Calculated properties

- BeCuAgSnTe4 (I-4): PET-OMat-S (machine-learned potential) cell volume 467.3 Å³, number of formula units Z 2
- MgCd3SSe3 (P1, #1): HSE cell volume 219.3 Å³, number of atoms in the cell 8
- Sn4CdSe5 (I4/m, #87): r²SCAN cell volume (20 atoms) 530.7 Å³
- Ba3CdNb2O9 (P-3m1, #164): SevenNet-0 (machine-learned potential) cell volume 228.1 Å³, number of formula units Z 1
- K8H3O (R-3m): r²SCAN+rVV10 cell volume (hexagonal axes) 1245 Å³, number of atoms in the cell 36
- CdZn3S4 (P-4m2, #115): r²SCAN+D4 cell volume 165.4 Å³, number of formula units Z 1
- Pd2GeSi (Pmma, #51): SevenNet-l3i5 (machine-learned potential) cell volume (8 atoms) 124.3 Å³
- NbP (I4_1md, #109): r²SCAN cell volume (8 atoms) 127.5 Å³
- Li2AgHF2 (P-3m1, #164): GGA-PBEsol cell volume (6 atoms) 59.82 Å³
- Sn3Si (I-42d, #122): GGA-PBEsol cell volume (16 atoms) 382.6 Å³
- Cd4MgS5 (I-4m2, #119): r²SCAN cell volume 496.3 Å³, number of formula units Z 2, volume per atom 24.82 Å³
- Cs2HgZnF6 (Fm-3m): HSE cell volume (40 atoms) 687.6 Å³, volume per atom 17.19 Å³